DFT results

DFT-r2SCAN predicts that Ba2InGa [Amm2] has an electrons per atom (filled shells, Ba 5p) of 6.0, a band centre from the Fermi level (filled shells, Ba 5p) of -14.21 eV, an electrons per atom (filled shells, In 5s) of 1.4, a band centre from the Fermi level (filled shells, In 5s) of -5.11 eV, an electrons per atom (filled shells, In 5p) of 2.8 and a band centre from the Fermi level (filled shells, In 5p) of -1.38 eV.
r2SCAN+rVV10 predicts that BiNa3Pu2Te6 [C2/m] has a field gradient Vzz (Bi) of -8.56 ×10²¹ V/m², a field gradient's asymmetry (Bi) of 0.23, a quadrupole coupling size (Bi) of 87.4 MHz and a highest NQR line (Bi) of 14.5 MHz.
DFT-r2SCAN predicts that CuSn6Sr [P4/mmm] has a reflectance (450 nm) of 67 %, a reflectance (550 nm) of 69 %, a reflectance (633 nm) of 71 % and a reflectance (650 nm) of 71 %.
DFT-HSE06 gives Hf3N4 [Fd-3m] an electronic permittivity of 7.23, a refractive index of 2.69, a birefringence of 0.000, a reflectance below the gap of 0.210 and an electronic polarisability of 14.9 Å³ per formula unit.
DFT-PBEsol gives Mg4Zr4NiPd7 [Cm] an energy of formation of -0.60 eV per atom.
DFT-r2SCAN predicts that ordered Hf0.5Zr0.5Pd3 [P6_3/mmc] has a plasma frequency of 2.88 eV, a rms Fermi velocity of 5.42 ×10⁵ m/s, a resistivity times mean free path of 36.0 ×10⁻¹⁶ Ω m², a lowest plasma frequency of 2.71 eV, a highest plasma frequency of 3.20 eV and a resistivity times mean free path along best axis of 26.8 ×10⁻¹⁶ Ω m².
DFT-r2SCAN predicts that BeTi36 [P-3m1] (non-spin-polarized) has a volume of 17.2 Å³ per atom.
r2SCAN+U gives F5FeMg [C2/c] an elastic constant (C44) of -29.4 GPa, an elastic constant (C55) of 65.0 GPa, an elastic constant (C66) of 6.5 GPa, an elastic constant (C15) of 58.7 GPa, an elastic constant (C25) of -22.2 GPa and an elastic constant (C35) of -9.3 GPa.
r2SCAN+rVV10 predicts that GeSb2SeY4 [P2/m] has an electrons per atom (filled shells, Y 4d) of 2.0, a band centre from the Fermi level (filled shells, Y 4d) of -2.61 eV, an electrons per atom (filled shells, Ge 4s) of 1.4, a band centre from the Fermi level (filled shells, Ge 4s) of -7.87 eV, an electrons per atom (filled shells, Ge 4p) of 3.3 and a band centre from the Fermi level (filled shells, Ge 4p) of -1.45 eV.
DFT-r2SCAN predicts that O12Y4Zr3 [P-1] has a highest phonon frequency of 740 cm-1, a mean phonon frequency of 343 cm-1, a Debye temperature of the mean phonon frequency of 658 K, a widest phonon gap of 0 cm-1, a zero point energy of 63.8 meV/atom and an isochoric specific heat at 298 K of 0.452 J/(g K).
DFT-PBEsol gives CuLaSb [P6_3mc] (constrained to the LaPtSb lattice) (remark: doubtful) a resistivity from phonons at 300 K (in the basal plane) of 107.5 μΩ cm and an electron-phonon coupling constant λ of 0.771.
DFT-r2SCAN predicts that GaNiO3 [R-3] has a volume of 9.4 Å³ per atom.
DFT-r2SCAN predicts that AsCoNi [P-62m] has a volume of 11.9 Å³ per atom.
r2SCAN+rVV10 with HSE06 band edges gives the Se_Cl defect in Cl3I [P2_1/c] (defect on 4e at 0.29, 0.08, 0.32, at the chemical potentials of the phases the host would decompose to) a formation energy with Fermi level at valence band top (charge +1) of 2.33 eV, a formation energy with Fermi level at valence band top (charge 0) of 3.29 eV and a formation energy with Fermi level at valence band top (charge -1) of 4.95 eV.
r2SCAN+rVV10 gives Ca2P2Sr [P-3m1] (for T = 300 K) a lattice thermal conductivity (a) of 4.8 W/(m K), a lattice thermal conductivity (b) of 4.8 W/(m K) and a lattice thermal conductivity (c) of 4.1 W/(m K).
DFT-r2SCAN predicts that AgB4FO6 [C2] has a volume of 11.5 Å³ per atom.